First-principles data

Formula & Symmetry & Theory & Extinction coefficient at 589 nm \\
\hline
CuBiO$_2$ & P6$_3$/mmc & N12-SX & 0.000 \\